Q: What does r²SCAN give for Cu3Re2O9 in P21/m?
A: The unit cell volume (Z = 2) is 405.7 Å³.

Q: What does r²SCAN give for Zn2Al in P6_3/mmc, No. 194?
A: The cell volume is 178.8 Å³ and the number of atoms in the cell is 12.

Task: estimate the r2SCANh result for Cs2Cd2O3 in P2_1/c, No. 14.
Answer: cell volume 287.7 Å³ and number of formula units Z 2

Task: estimate the r²SCAN result for Cs4Na2Li2TeSe3 in Fmm2, No. 42.
Answer: cell volume V (48 atoms) 1603 Å³